Computed values

- Zn5Al3 in Cmmm: r2SCAN CIELAB lightness 89, CIELAB a* 3, b* value -7, chroma C* 7
- AlN, Al-site Ni: r2SCAN with HSE06 band edges (−1/−2) charge transition level above the VBM 4.82 eV, (−1/−2) charge transition level below the CBM 0.78 eV
- BiSnSbO6 in P-31c, Sn on Sb's site: r2SCAN with HSE06 band edges (0/−1) charge transition level below the CBM 3.39 eV
- BaDyFe4O7 in P1: r2SCAN+U+rVV10 calculated density 5.92 g/cm³, energy above the convex hull of competing phases 60 meV per atom
- Ba8In2Sn in C2/m: r2SCAN total spin mag. moment incl. SO coupling 1.97 μB per formula unit
- NbPt2S2Se4 in P3m1: HSE06+D3(BJ) calculated electronic band gap 0.00 eV
- ZrNi2P2 in I4/mmm: r2SCAN average on-site force constant of Zr 105 N/m, average on-site force constant of Ni 143 N/m, average on-site force constant of P 206 N/m
- TbPt2Sn in P63/mmc: r2SCAN calculated density 13.71 g/cm³, energy above the convex hull of competing phases -26 meV per atom, DOS at the Fermi level 0.45 per eV per atom
- Si5C in P3m1, -1.6% biaxial strain in the (0001) plane: LDA calculated electronic band gap 0.00 eV
- BaPd3Sb2 in C2/m: r2SCAN 5p orbital population per Sb atom (occupied states) 3.7, band center ε_5p − EF of occupied Sb states -3.29 eV
- Li2TlMgSbSe4 in Cm: r2SCAN+rVV10 ΔEf -0.94 eV per atom
- AgHg2InS4 in I-42m, +1% uniaxial strain along [001]: LDA wavenumber of the lowest-lying optical phonon at the Brillouin zone centre (negative if imaginary) 21.21 cm-1